Sr2Sb2O7 [Imma, orthorhombic], temperature: 600 K | DFT (r2SCAN) | lattice thermal conductivity within one 100 nm grain (a): 1.9 W/(m K) | lattice thermal conductivity within one 100 nm grain (b): 2.0 W/(m K) | lattice thermal conductivity within one 100 nm grain (c): 1.7 W/(m K)
β-ZrSi [Cmcm, orthorhombic] | DFT (r2SCAN) | vibrational free energy (50 K): 47 meV/atom | vibrational free energy (100 K): 46 meV/atom | vibrational free energy (200 K): 35 meV/atom | vibrational free energy (298 K): 15 meV/atom | vibrational free energy (600 K): -87 meV/atom | vibrational free energy (1000 K): -280 meV/atom
amorphous Al57Sr43 oxide | DFT (r2SCAN) (remark: a learned potential made the glass) | static dielectric constant: 9.820
Pd3Au2Al [Cmmm], (010) surface, 18.6 Å film | DFT (r2SCAN) | surface energy: 1.5 J/m2
CoLa2O4 [P4_2/ncm, tetragonal] | DFT (r2SCAN) | largest atomic moment: 2.38 μB | magnetisation: 0.00 T | lead of parallel spins over the best other order: -101 meV per magnetic atom [measured: CoLa2O4 (phase not stated): ordered moment 2.9 μB (single crystal, for Co, same in both magnetic phases, not corrected for zero-point reduction, neutron diffraction)]
Ag2RhMg2 [Cmmm, orthorhombic] | DFT (r2SCAN) | nearest neighbours (Mg–Rh): 2.66 Å | nearest neighbours (Ag–Ag): 2.78 Å
orthorhombic Mo2C, single palladium impurity atom | DFT (r2SCAN) (remark: it replaces Mo; with a chemical potential of -0.08 eV for the replaced atom) | heat of solution from its element: 1.40 eV
CaLi2At4 [C2/m, monoclinic] | r2SCAN shifted to the HSE06 gap + SOC | refractive index at long wavelengths: 2.18 | electronic permittivity: 4.75 | refractive index at 589 nm: 2.32 | birefringence at long wavelengths: 0.015 | birefringence at 589 nm: 0.020 | onset of direct absorption at 1 per μm: 2.84 eV
BiLuO4 (010) surface [P2/c, monoclinic] | DFT (r2SCAN) | surface energy: 1.1 J/m2
Bi2YO4Se [P4/mmm, tetragonal] | DFT (r2SCAN) | volume: 17 Å³/atom
GaNi2Lu2Ge3 [Amm2, orthorhombic] | DFT (PBEsol) | volume: 17 Å³/atom
MnLaSbO6 [P312, trigonal] | r2SCAN+U | rms displacement along one axis at 298 K (La): 0.078 Å | rms displacement along one axis at 298 K (Mn): 0.063 Å | rms displacement along one axis at 298 K (Sb): 0.061 Å | rms displacement along one axis at 298 K (O): 0.085 Å
Ta2PtTe6 [C2/m] | r2SCAN+rVV10 | field gradient Vzz (Ta): 13.4 ×10²¹ V/m² | field gradient's asymmetry (Ta): 0.94 | quadrupole coupling size (Ta): 1028 MHz | highest NQR line (Ta): 199 MHz
Na2CaBr4 [I4/mmm] | LAK | calculated band gap: 3.7 eV
NbSrNO2 [I4cm, tetragonal], -1% [110] uniaxial strain | DFT (r2SCAN) (remark: without LO-TO splitting) | highest zone-center phonon: 926 cm-1
PdMnRbCl6 [Cm, monoclinic] | r2SCAN+U+rVV10 | formation energy: -1.3 eV/atom